{"formula": "tetragonal CdMnSb2", "sg": "No. 129", "xc": "PBE+D2", "total spin moment [μB/formula unit]": 0.00}
{"formula": "monoclinic CoCu16Ru", "sg": "No. 12", "xc": "HSE06", "remark": "another spin order may be lower", "total magnetization [μB per formula unit]": 3.21}
{"formula": "orthorhombic potassium pentafluorobismuthate(III) (K2BiF5)", "sg": "No. 63", "xc": "r²SCAN", "net magnetic moment per f.u. [μB]": 0.00}
{"formula": "monoclinic Pt2Se8VZr", "sg": "No. 10", "xc": "HSE06", "remark": "another spin order may be lower", "net magnetic moment [μB/formula unit]": 1.17}